First-principles data

Formula  Symmetry  Case  Method  Result
AlRb6As3  P21/m, monoclinic  -  r²SCAN+rVV10  Al–As nearest-neighbor distance 2.40 Å; d_NN(Rb–Rb) 3.39 Å; Rb–As nearest-neighbor distance 3.44 Å
PdAg3Br2Cl6  C2/m, monoclinic  -  HSE06  maximum magnitude of the atomic-sphere moment μ(Br) 0.17 μ_B; maximum magnitude of the atomic-sphere moment μ(Ag) 0.13 μ_B
GaFe2Si  P4/mmm, tetragonal  neutral interstitial N (N_i), 32-atom simulation cell  PBEsol+DMFT  largest long-lived d-shell local moment in the paramagnetic state 0.237 μ_B; maximum equal-time d-shell moment 1.679 μ_B
Ta6Mo2FeBe3  P-3m1  -  r2SCAN  computed energy gap 0.0 eV